Computed values

Formula	Symmetry	Case	Functional	Remark	Result
As2SO6	No. 18	arsenic self-interstitial	r²SCAN+rVV10 with HSE06 band edges	further charges may be stable	number of unpaired electrons per defect of charge -3 0.00
melt-quenched amorphous B0.69P0.23Sr0.08O1.69	-	-	r²SCAN+rVV10	a learned potential made the glass	volumetric mass density 2.458 g/cm^3; E 41.966 GPa; average cation CN 3.703; average bond length 1.602 Å; energy of formation -2.549 eV/atom